First-principles data

GeC (R3m, #160) by GGA-PBEsol => calculated direct gap E_g,dir 3.151 eV
ScInSSe (R3m, #160) by HSE => calculated direct gap E_g,dir 2.003 eV
RbY2TlS4 (P-6m2, #187), fixed RbY2TlSe4 cell by HSE => calculated direct gap E_g,dir 3.523 eV
ordered AlP0.2As0.8 (I-4, #82) by HSE => calculated direct gap E_g,dir 2.572 eV